Ca3MoN4 (Pmn21) (at 300 K) was studied in r2SCAN meta-GGA, where its κ$_L$ along a in a single 100 nm grain equals 6.1 W m⁻¹ K⁻¹, its lattice thermal conductivity κ$_L$ of an individual 100 nm crystallite along the b axis equals 4.2 W m⁻¹ K⁻¹ and its lattice thermal conductivity along the c axis within a single 100 nm grain equals 8.6 W m⁻¹ K⁻¹.

Within r2SCAN+rVV10, Ba$_6$TeS$_5$ (C2/m) (600 K) is found to have a κ$_L$ along a in a single 100 nm grain of 1.1 W m⁻¹ K⁻¹, a lattice thermal conductivity κ$_L$ of an individual 100 nm crystallite along the b axis of 1.0 W m⁻¹ K⁻¹ and a lattice thermal conductivity along the c axis within a single 100 nm grain of 1.2 W m⁻¹ K⁻¹.

Y$_3$Lu$_5$O$_{12}$ (I2$_1$2$_1$2$_1$) (600 K) was studied in r2SCAN meta-GGA, where its κ$_L$ along a in a single 100 nm grain equals 3.4 W m⁻¹ K⁻¹, its lattice thermal conductivity κ$_L$ of an individual 100 nm crystallite along the b axis equals 3.3 W m⁻¹ K⁻¹ and its lattice thermal conductivity along the c axis within a single 100 nm grain equals 3.2 W m⁻¹ K⁻¹.

MgSr$_2$BaSi$_2$O$_8$ (P$\bar{3}$m1) (300 K) was studied in r2SCAN meta-GGA, where its κ$_L$ along a in a single 100 nm grain equals 2.3 W m⁻¹ K⁻¹, its lattice thermal conductivity κ$_L$ of an individual 100 nm crystallite along the b axis equals 2.3 W m⁻¹ K⁻¹ and its lattice thermal conductivity along the c axis within a single 100 nm grain equals 2.6 W m⁻¹ K⁻¹.